[r²SCAN] tetragonal Ti2ZrCN2 (I4/mmm): unit-cell volume (Z = 2) = 129.5 Å³, volume per atom = 10.79 Å³
[HSE06] beta-manganese(II) sulfide (F-43m): unit-cell volume (8 atoms) = 177.1 Å³, volume per atom = 22.14 Å³
[r²SCAN] Ca2BiF (P4/nmm): unit-cell volume = 193.8 Å³, number of formula units Z = 2
[HSEsol] cubic Cu12Nb3AsTe16 (I-43m): unit-cell volume = 1686 Å³, number of formula units Z = 2, volume per atom = 26.34 Å³
[r2SCAN+rVV10] Bi16Se3 (R-3m): unit-cell volume (hexagonal axes) = 1920 Å³, number of atoms in the cell = 57
[PET-OMat-S (machine-learned potential)] trigonal HfNb5C3Ge3 (P3m1): unit-cell volume = 211.1 Å³, number of formula units Z = 1, volume per atom = 17.59 Å³
[GGA-PBEsol] tetragonal W2PtAl5 (P4/mmm): unit-cell volume (8 atoms) = 120.0 Å³
[r²SCAN] Ca3In2Te4 (P-3m1): unit-cell volume = 293.2 Å³, number of atoms in the cell = 9
[SevenNet-l3i5 (machine-learned potential)] triclinic Mg4SnSiGe2O12 (P1): unit-cell volume (20 atoms) = 228.6 Å³
[r²SCAN] monoclinic MgCd3S4 (Pm): unit-cell volume = 197.7 Å³, number of formula units Z = 1, volume per atom = 24.72 Å³
[HSE06] RbLiWO4 (I-4): unit-cell volume (14 atoms) = 269.6 Å³, volume per atom = 19.26 Å³
[GGA-PBEsol] orthorhombic MnCo2B (Pnma): unit-cell volume = 149.3 Å³, number of atoms in the cell = 16
[GGA-PBEsol] monoclinic Na2In3Br5 (C2/m): unit-cell volume (Z = 2) = 617.4 Å³
[GGA-PBE] orthorhombic BiSeI (bismuth selenoiodide) (Pnma) (remark: it relaxed far from the starting structure): unit-cell volume = 456.4 Å³, number of formula units Z = 4, volume per atom = 38.03 Å³
[r²SCAN] Hf3Zr2N4 (C2/m): unit-cell volume = 234.7 Å³, number of atoms in the cell = 18, volume per atom = 13.04 Å³
[GGA-PBEsol] Na2GaF5 (C2/m) (remark: doubtful: it relaxed to a cell whose proportions differ from the given one's by over 8%): unit-cell volume = 211.1 Å³, number of formula units Z = 2, volume per atom = 13.19 Å³
[r2SCAN+SOC] Nb3Ta2W3 (Immm): unit-cell volume = 274.0 Å³, number of atoms in the cell = 16, volume per atom = 17.12 Å³
[r²SCAN] ScTi2N3 (P-3m1): unit-cell volume (6 atoms) = 60.12 Å³
[rev-vdW-DF2] Sr2SbAsH2 (Pm): unit-cell volume = 145.9 Å³, number of formula units Z = 1
[r²SCAN] cubic TiW3C3 (Pm-3m): unit-cell volume (7 atoms) = 78.26 Å³
[r²SCAN] BeHgSi2As4 (I-4): unit-cell volume (Z = 2) = 342.5 Å³
[MACE-MPA-0 (machine-learned potential)] MgGa2TiO6 (R3): unit-cell volume (hexagonal axes) = 307.8 Å³, number of formula units Z = 3
[r²SCAN] KTaS3 (Pm-3m): unit-cell volume = 113.5 Å³, number of formula units Z = 1, volume per atom = 22.69 Å³
[r2SCAN+U] monoclinic Cr3Sb5O16 (C2/c): unit-cell volume = 1094 Å³, number of atoms in the cell = 96, volume per atom = 11.40 Å³